Computed values

When Al incorporated on the Zr sublattice next to a H interstitial defect in HfZrO4 (Pc) (an ordered alloy) is calculated with DFT (r2SCAN), the metastable (−1/0) acceptor level above the valence band is 4.53 eV and the metastable (−2/−1) double acceptor level above the valence band is 2.65 eV.
We ran DFT (r2SCAN) on La incorporated on the Hf sublattice next to Lu incorporated on the Hf sublattice in baddeleyite-type HfO2 and found that its metastable (−2/−1) double acceptor level above the valence band is 0.48 eV.
We ran DFT (r2SCAN) on C incorporated on the O sublattice next to Ca incorporated on the Ga sublattice in monoclinic Ga2O3 and found that its metastable (−1/0) acceptor level above the valence band is 3.11 eV and its metastable (−2/−1) double acceptor level above the valence band is 2.38 eV.
We ran hybrid DFT (HSE06) on an O-site vacancy next to a H interstitial defect in cassiterite (SnO2) and found that its metastable (+2/+3) triple donor level above the valence band is 2.11 eV and its metastable (+2/+3) triple donor level below the conduction band is 0.73 eV.